{"compound": "LiUNbO6", "space_group": "P21/c", "method": "r²SCAN", "max. phonon frequency [cm^-1]": 935, "frequency of the highest longitudinal optical (LO) mode at the Γ point [cm^-1]": 931, "centroid of the phonon DOS [cm^-1]": 355, "first-moment Debye temperature [K]": 681, "widest gap in the phonon density of states [cm^-1]": 0, "zero-point energy (ZPE) [meV/atom]": 66.1}
{"compound": "Au2(SeO3)2(SeO4)", "space_group": "Cmc21", "method": "r²SCAN+rVV10", "max. phonon frequency [cm^-1]": 969, "frequency of the highest longitudinal optical (LO) mode at the Γ point [cm^-1]": 969, "centroid of the phonon DOS [cm^-1]": 379, "first-moment Debye temperature [K]": 727, "widest gap in the phonon density of states [cm^-1]": 49, "zero-point energy (ZPE) [meV/atom]": 70.5}
{"compound": "CsBrF", "space_group": "I4/mmm", "method": "r²SCAN+rVV10", "max. phonon frequency [cm^-1]": 304, "frequency of the highest longitudinal optical (LO) mode at the Γ point [cm^-1]": 287, "centroid of the phonon DOS [cm^-1]": 115, "first-moment Debye temperature [K]": 221, "widest gap in the phonon density of states [cm^-1]": 26, "zero-point energy (ZPE) [meV/atom]": 21.5}
{"compound": "Ba3SrTa2O9", "space_group": "P63/m", "method": "r²SCAN", "max. phonon frequency [cm^-1]": 817, "centroid of the phonon DOS [cm^-1]": 287, "first-moment Debye temperature [K]": 550, "widest gap in the phonon density of states [cm^-1]": 60, "zero-point energy (ZPE) [meV/atom]": 53.3, "isochoric specific heat capacity (298 K) [J/g·K]": 0.306}
{"compound": "BaZn3(BO3)2F2", "space_group": "P-3", "method": "r²SCAN", "max. phonon frequency [cm^-1]": 1355, "frequency of the highest longitudinal optical (LO) mode at the Γ point [cm^-1]": 1355, "centroid of the phonon DOS [cm^-1]": 427, "first-moment Debye temperature [K]": 818, "widest gap in the phonon density of states [cm^-1]": 298, "zero-point energy (ZPE) [meV/atom]": 79.3}
{"compound": "Li2GeF6", "space_group": "P42/mnm", "method": "r²SCAN", "max. phonon frequency [cm^-1]": 686, "frequency of the highest longitudinal optical (LO) mode at the Γ point [cm^-1]": 686, "centroid of the phonon DOS [cm^-1]": 336, "first-moment Debye temperature [K]": 644, "widest gap in the phonon density of states [cm^-1]": 32, "zero-point energy (ZPE) [meV/atom]": 62.4}
{"compound": "CuH10C10P2O2I", "space_group": "C2", "method": "r²SCAN+rVV10", "max. phonon frequency [cm^-1]": 3554, "frequency of the highest longitudinal optical (LO) mode at the Γ point [cm^-1]": 3554, "centroid of the phonon DOS [cm^-1]": 1019, "first-moment Debye temperature [K]": 1955, "widest gap in the phonon density of states [cm^-1]": 1537, "zero-point energy (ZPE) [meV/atom]": 189.5}
{"compound": "LaAsO3", "space_group": "P21/m", "method": "r²SCAN", "max. phonon frequency [cm^-1]": 763, "frequency of the highest longitudinal optical (LO) mode at the Γ point [cm^-1]": 761, "centroid of the phonon DOS [cm^-1]": 315, "first-moment Debye temperature [K]": 604, "widest gap in the phonon density of states [cm^-1]": 59, "zero-point energy (ZPE) [meV/atom]": 58.6}
{"compound": "HgCd3S4", "space_group": "Pmn21", "method": "r²SCAN+rVV10", "max. phonon frequency [cm^-1]": 301, "frequency of the highest longitudinal optical (LO) mode at the Γ point [cm^-1]": 300, "centroid of the phonon DOS [cm^-1]": 168, "first-moment Debye temperature [K]": 323, "widest gap in the phonon density of states [cm^-1]": 82, "zero-point energy (ZPE) [meV/atom]": 31.3}
{"compound": "rock-salt praseodymium mononitride", "method": "r²SCAN", "remark": "has imaginary modes; may be too low, without LO-TO splitting", "max. phonon frequency [cm^-1]": 529}
{"compound": "iron iodate (Fe(IO3)3)", "space_group": "P63", "method": "r²SCAN", "max. phonon frequency [cm^-1]": 841, "frequency of the highest longitudinal optical (LO) mode at the Γ point [cm^-1]": 841, "centroid of the phonon DOS [cm^-1]": 346, "first-moment Debye temperature [K]": 664, "widest gap in the phonon density of states [cm^-1]": 175, "zero-point energy (ZPE) [meV/atom]": 64.4}
{"compound": "SrAsO3", "space_group": "P1", "method": "r²SCAN", "max. phonon frequency [cm^-1]": 898, "frequency of the highest longitudinal optical (LO) mode at the Γ point [cm^-1]": 898, "centroid of the phonon DOS [cm^-1]": 335, "first-moment Debye temperature [K]": 643, "widest gap in the phonon density of states [cm^-1]": 195, "zero-point energy (ZPE) [meV/atom]": 62.3}
{"compound": "CaCrF6", "space_group": "R-3", "method": "r²SCAN+U", "max. phonon frequency [cm^-1]": 709, "frequency of the highest longitudinal optical (LO) mode at the Γ point [cm^-1]": 709, "centroid of the phonon DOS [cm^-1]": 293, "first-moment Debye temperature [K]": 562, "widest gap in the phonon density of states [cm^-1]": 76, "zero-point energy (ZPE) [meV/atom]": 54.5}
{"compound": "Gd5Y3O12", "space_group": "I212121", "method": "r²SCAN", "max. phonon frequency [cm^-1]": 591, "frequency of the highest longitudinal optical (LO) mode at the Γ point [cm^-1]": 584, "centroid of the phonon DOS [cm^-1]": 299, "first-moment Debye temperature [K]": 574, "widest gap in the phonon density of states [cm^-1]": 39, "zero-point energy (ZPE) [meV/atom]": 55.7}
{"compound": "NiZnSb", "space_group": "F-43m", "method": "r²SCAN", "max. phonon frequency [cm^-1]": 222, "centroid of the phonon DOS [cm^-1]": 148, "first-moment Debye temperature [K]": 283, "widest gap in the phonon density of states [cm^-1]": 23, "zero-point energy (ZPE) [meV/atom]": 27.4, "isochoric specific heat capacity (298 K) [J/g·K]": 0.291}
{"compound": "YBO2Se", "space_group": "Cmc21", "method": "r²SCAN", "max. phonon frequency [cm^-1]": 1587, "frequency of the highest longitudinal optical (LO) mode at the Γ point [cm^-1]": 1587, "centroid of the phonon DOS [cm^-1]": 456, "first-moment Debye temperature [K]": 875, "widest gap in the phonon density of states [cm^-1]": 131, "zero-point energy (ZPE) [meV/atom]": 84.9}